Task: estimate the DFT-r2SCAN result for O₂₁Tl₂V₈ in C2/m, monoclinic (remark: has imaginary modes).
Answer: ε_∞ 5.64, refractive index 2.37, birefringence Δn 0.430, R (below E_g) 0.166, electronic polarizability 58.9 Å³ per formula unit and highest polar LO phonon frequency 1081 cm^-1

Task: estimate the r²SCANh result for CdGaGeInN₄ in Pc, monoclinic.
Answer: ε_∞ 5.86 and max. Gamma-point phonon frequency (incl. LO/TO splitting) 784 cm^-1

Q: What does r²SCAN and r²SCAN+rVV10 give for BaCa₂MgTe₄ in Cmcm, orthorhombic (remark: has imaginary modes)?
A: The ε_∞ is 5.81, the refractive index is 2.41, the birefringence Δn is 0.016, the R (below E_g) is 0.171, the electronic polarizability is 40.3 Å³ per formula unit and the highest polar LO phonon frequency is 296 cm^-1.

Task: estimate the DFT-HSE06 result for MgNi₄O₈ in R-3m, rhombohedral.
Answer: ε_∞ 6.67, refractive index 2.58, birefringence Δn 0.868, R (below E_g) 0.195 and electronic polarizability 20.9 Å³ per formula unit